DFT results

* ScInO₃ (C2/m, monoclinic): GGA-PBEsol cell volume 252.0 Å³, number of atoms in the cell 20
* zinc-blende AlAs (F-43m): DFT-LDA cell volume (8 atoms) 177.9 Å³, volume per atom 22.24 Å³
* BaCdPt (P4/nmm): r²SCAN cell volume (Z = 2) 164.1 Å³
* Zn₂AuIr (P4/mmm, tetragonal): r²SCAN cell volume (4 atoms) 57.60 Å³
* Mg5SSeTe3 (R3m): r²SCAN cell volume (hexagonal axes) 894.9 Å³, number of formula units Z 3, volume per atom 29.83 Å³
* KZnSO₄Cl (P3, trigonal): r²SCAN cell volume 149.8 Å³, number of atoms in the cell 8
* Ta₇CuLi₈O₂₄ (P1, triclinic): r²SCAN cell volume 412.4 Å³, number of formula units Z 1
* chalcopyrite CdGeAs₂: r2SCAN+rVV10 cell volume 398.7 Å³, number of formula units Z 4, volume per atom 24.92 Å³
* Ba2MgZnN (P4/mmm): r²SCAN cell volume (Z = 1) 137.9 Å³, volume per atom 27.59 Å³
* TlAsF6 (R-3m): PET-MAD-S 1.6 (machine-learned potential) cell volume (hexagonal axes) 376.7 Å³, number of atoms in the cell 24
* Rh₅Pd₃Mo (Imm2, orthorhombic): r²SCAN cell volume (18 atoms) 255.7 Å³
* Li₃Mn₂Au₄ (C2/m, monoclinic): PET-OMat-S (machine-learned potential) cell volume 289.8 Å³, number of formula units Z 2